DFT results

Crystal & Space group & Method & Remark & Result \\
\hline
BaMgTe2 & Cm & r²SCAN+D4 & - & unit cell volume (8 atoms) 270.2 Å³ \\
TiFeNiAl & F-43m & r²SCAN & - & unit cell volume (16 atoms) 200.0 Å³; volume per atom 12.50 Å³ \\
Li4CTe6O & P-62m & PBE & - & cell volume V (Z = 1) 283.6 Å³; volume per atom 23.63 Å³ \\
Sc3Zr3IrTe2 & P-62m & r²SCAN & - & cell volume 193.4 Å³; number of atoms in the cell 9 \\
VMnB2 & Amm2 & r²SCAN & doubtful & cell volume (Z = 2) 70.34 Å³ \\
LiLa4AgO8 & Cmmm & vdW-DF-cx & - & volume of the conventional unit cell 382.8 Å³; number of atoms in the cell 28 \\
CuZn2Ta2O8 & C2/c & r²SCAN+U & - & volume of the unit cell (Z = 4) 582.4 Å³ \\
SrAg2Au & R3m & PBEsol & - & cell volume V (hexagonal axes, Z = 3) 285.5 Å³ \\
MnPd3Zn2 & P2/m & r²SCAN & - & unit-cell volume (Z = 1) 85.38 Å³ \\
LiYI4 & P2/m & HSE06+D3 & - & unit cell volume (6 atoms) 229.9 Å³ \\
L12 LiAl3 & - & PBE & - & unit cell volume (Z = 1) 65.27 Å³; volume per atom 16.32 Å³ \\
1T-PtS2 & P-3m1 & GFN1-xTB (tight binding) & doubtful: it relaxed to a cell whose proportions differ from the given one's by over 8% & unit cell volume 48.38 Å³; number of formula units Z 1 \\
WPt2S4Se2 & P3m1 & r²SCAN+rVV10 & - & unit cell volume (Z = 1) 179.1 Å³; volume per atom 19.90 Å³ \\
SiO2 & Ima2 & MACE-MPA-0 (machine-learned potential) & - & volume of the unit cell 445.8 Å³; number of formula units Z 8 \\
ordered Hf0.25Ti0.75O2 & P2/m & PBE & - & volume of the unit cell 134.3 Å³; number of atoms in the cell 12; volume per atom 11.19 Å³ \\
Nb4Ir5 & I4/mmm & PBEsol & - & cell volume 280.2 Å³; number of formula units Z 2; volume per atom 15.56 Å³ \\
Sc2InGaS6 & R3 & MACE-MPA-0 (machine-learned potential) & - & unit cell volume (hexagonal axes) 628.5 Å³; number of atoms in the cell 30; volume per atom 20.95 Å³ \\
Zr & R-3m & r²SCAN & - & conventional cell volume (hexagonal axes) 212.0 Å³; number of atoms in the cell 9; volume per atom 23.55 Å³ \\
RbAg3Te2 & P-3m1 & MACE-MPA-0 (machine-learned potential) & doubtful: it relaxed to a cell whose proportions differ from the given one's by over 8% & unit-cell volume (6 atoms) 229.7 Å³; volume per atom 38.29 Å³ \\
MnCoC2O6 & R-3 & PBEsol & - & volume of the unit cell (hexagonal axes) 284.4 Å³; number of formula units Z 3 \\
Sr5Cu2 & C2/c & r²SCAN & - & cell volume V 1095 Å³; number of atoms in the cell 28 \\
V3Se & I-42m & PET-OMAD-S (machine-learned potential) & - & volume of the conventional unit cell 427.5 Å³; number of atoms in the cell 32; volume per atom 13.36 Å³ \\
V3W & Fm-3m & PBEsol & - & cell volume V 217.6 Å³; number of formula units Z 4 \\
Ca6ZnAl & I4/mmm & PBEsol & - & unit cell volume 516.6 Å³; number of atoms in the cell 16 \\